Compound; Symmetry; Functional; Result
Hf5NbSi4; P4/m; r²SCAN; "interband ε2 (3 eV) 14; interband ε2 (5 eV) 11"
Sn4CdSe5; I4/m; TASK; calculated smallest direct gap 0.758 eV